First-principles data

formula	space group	theory	V/N [Å³/atom]
Sr2SbCl	R-3m	r2SCAN	34.8
RbLa2CuW4O16	P1	HSE06	14.5